Simulation summary

## CeNb2O6 [Pnma]
r2SCAN+U results
cell volume V (36 atoms): 467.6 Å³

## TaNbP2 [Imm2]
RPBE results
cell volume V (8 atoms): 129.8 Å³
volume per atom: 16.23 Å³